- NbVO₄ [No. 8]: r²SCAN (remark: another spin order may be lower) magnetic moment 1.99 μB/formula unit
- Mn₂Ho₂O₇ [No. 227]: r²SCAN (remark: 4f moments left out) total spin moment 6.00 μB per formula unit
- NiPdPtFe [No. 47]: PBEsol total magnetic moment per formula unit 4.77 μB
- Mn9O8Cl2 [R-3m]: r2SCAN+U (remark: the magnetic order is undecided) total spin moment per formula unit 5.00 μB
- Be₁₁C₄N₂ [No. 6]: r2SCAN+rVV10 total spin moment 0.00 μB/formula unit
- MgYCl₄ [No. 164]: r2SCAN+rVV10 (remark: the magnetic order is undecided) net moment 0.00 μB/formula unit
- Be2CrCo [Fm-3m]: r2SCAN+rVV10 (remark: another spin order may be lower) magnetic moment per formula unit 3.45 μB
- SnZnCu₂S₄ [No. 121]: HSE06 net magnetic moment 0.00 μB per formula unit
- PdPtMn₂ [No. 47]: BLYP (remark: not the ground state) net magnetic moment 8.59 μB per formula unit
- VTl₂Br₄F₂ [No. 139]: r2SCAN+rVV10 magnetic moment per formula unit 0.00 μB
- BaBe5P4 [I-4]: r²SCAN magnetic moment 0.00 μB per formula unit
- NiLuO₃ perovskite [No. 14]: r2SCAN+U net moment 1.0 μB/formula unit
- NiO [Cmcm]: LDA total magnetic moment per formula unit 0.00 Bohr magnetons
- ZrSi2-type TiGe₂: r²SCAN magnetic moment 0.00 μB per formula unit
- YMg2Ag3 [P-3m1]: r²SCAN magnetic moment 0.00 μB/formula unit
- Al₄In₂YNd [No. 123]: PBEsol (remark: another spin order may be lower) magnetic moment 3.50 μB/formula unit
- MgSeO₄ [No. 63]: HSEsol magnetic moment 0.00 μB/formula unit
- NdCsO₂ [No. 166]: HSE06 (remark: another spin order may be lower) magnetic moment per formula unit 3.0 μB
- AgPd₃Fe [No. 63]: r²SCAN (remark: another spin order may be lower) magnetic moment 4.14 μB/formula unit
- NF₇C [No. 11]: r2SCAN+rVV10 total magnetic moment per formula unit 0.00 Bohr magnetons
- CrPS4 [C2/m]: r²SCAN (remark: other calculations of this phase find no net moment) net magnetic moment 3.0 μB per formula unit
- Ni₃Nb₂Si Laves phase: PBEsol magnetic moment per formula unit 0.00 μB
- CrIr [P4/mmm]: PBE total magnetic moment 0.00 μB per formula unit
- AlNa₃P₂ [No. 72]: r2SCANh total spin moment 0.00 μB/formula unit
- AlGaZnSiAs₄ [No. 82]: r2SCANh total magnetic moment 0.00 μB per formula unit
- AgAcSb₂ [No. 44]: r2SCAN+rVV10 net moment per formula unit 0.00 μB
- Cu₂RhFe [No. 123]: r²SCAN (remark: another spin order may be lower) net magnetic moment 4.16 μB/formula unit
- Ir₃Co₇ [No. 38]: r²SCAN total spin moment 15.09 μB per formula unit
- YBi2O4Cl [P4/mmm]: r²SCAN magnetic moment per formula unit 0.00 μB
- Cu2MgSnTe4 [I-42m]: r²SCAN total spin moment per formula unit 0.00 μB
- double perovskite MgBa₂TeO₆: HSE06 magnetic moment 0.00 μB/formula unit
- ZnNaCsTe₂ [No. 15]: r2SCAN+rVV10 net magnetic moment 0.00 μB/formula unit